Calculated properties

MgZrPt$_{2}$Bi$_{2}$ (I$\bar{4}$2d), evaluated at temperature T = 600 K by DFT (r2SCAN) (remark: metallic, and in good metals electrons carry most of the heat; the lattice part leaves out scattering by electrons, so may be too high) => lattice thermal conductivity 2.3 W m-1 K-1, k$_{L}$ (no isotope scattering) 2.3 W m-1 K-1, lattice thermal conductivity of a polycrystal with 100 nm grains 1.6 W m-1 K-1, lattice thermal diffusivity (D$_{lat}$) 1.3 mm²/s, constant-volume volumetric heat capacity ρc_v 1.80 MJ/(m³ K), heat-capacity-weighted anharmonic phonon linewidth as a percentage of frequency 2.1
AgAlSiO$_{4}$ (I$\bar{4}$) by DFT (r2SCAN) => stiffness coefficient c$_{11}$ 135 GPa, stiffness coefficient c$_{12}$ 51.0 GPa, stiffness coefficient c$_{13}$ 73.7 GPa, stiffness coefficient c$_{33}$ 122 GPa, stiffness coefficient c$_{44}$ 36.7 GPa, stiffness coefficient c$_{66}$ 35.2 GPa